{"compound": "ZnIn2SnN4", "space_group": "Pmm2", "method": "PET-OMat-S (machine-learned potential)", "volume of the conventional unit cell (Z = 1) [Å³]": 120.6}
{"compound": "CoIn2", "space_group": "P4/mmm", "method": "PET-OMat-S (machine-learned potential)", "volume of the conventional unit cell (Z = 1) [Å³]": 59.31}